With DFT-r2SCAN, we obtain for Ni8Ir [I4/mmm] a magnetic moment of 7.23 μB per formula unit.
With vdW-DF-cx, we obtain for CuTlF4 [R-3m] a net magnetic moment per f.u. of 0.4 Bohr magnetons.
With DFT-r2SCAN, we obtain for SnGe2 [P-1] a magnetic moment per formula unit of 0.00 μB.
Calculations on Rb3Ag2CeBr9 [C2/m] with r2SCAN+rVV10 yield a total magnetic moment per formula unit of 0.94 μB.
Calculations on LiSrYS3 [Pnma] with DFT-r2SCAN yield a total magnetic moment of 0.00 μB per formula unit.
Calculations on Mg7AlO7 [P4/mmm] with DFT-r2SCAN yield a magnetic moment per formula unit of 0.00 μB.
With r2SCAN+rVV10, we obtain for LiNiF3 [P1] a net magnetic moment of 0.00 μB per formula unit.
With DFT-r2SCAN, we obtain for Mg3MoO6 [R3] a magnetic moment per formula unit of 0.00 μB.
Calculations on CuReO4 [P-3] with r2SCAN+U+rVV10 yield a total spin moment per formula unit of 0.00 μB.
With DFT-r2SCAN, we obtain for MnGa12 [Im-3] (remark: another spin order may be lower) a total magnetic moment of 2.88 μB/formula unit.
Calculations on Sr5Fe5O14 [Pmmm] with DFT-r2SCAN (remark: the magnetic order is undecided) yield a magnetic moment of 0.00 μB per formula unit.
With r2SCAN+rVV10, we obtain for KN3 [C2/m] a total spin moment of 0.00 μB per formula unit.